NiRuAl₂ (space group #123) / PBE / unit-cell volume: 51.63 Å³ / number of formula units Z: 1 / volume per atom: 12.91 Å³
Ga₃AlPAs₃ (space group #8) / PBEsol / unit-cell volume (16 atoms): 353.2 Å³
YLiOTe (space group P3m1) / PBE / unit-cell volume (4 atoms): 86.12 Å³ / volume per atom: 21.53 Å³
SrCaLaFe₃O₉ (space group #156) / r²SCAN / unit-cell volume: 168.3 Å³ / number of atoms in the cell: 15
Fe₂NiPd₄Au (space group #123) / r²SCAN / unit-cell volume: 113.4 Å³ / number of formula units Z: 1
Hf₅ZrN₆ (space group #12) / r²SCAN / unit-cell volume (24 atoms): 279.8 Å³ / volume per atom: 11.66 Å³
Ti2SnSSe5 (space group P3m1) / HSE06+D3(BJ) / unit-cell volume: 193.3 Å³ / number of formula units Z: 1 / volume per atom: 21.48 Å³
NaLiTl₂Cl₄ (space group #74) / r2SCAN+rVV10 / unit-cell volume: 810.9 Å³ / number of atoms in the cell: 32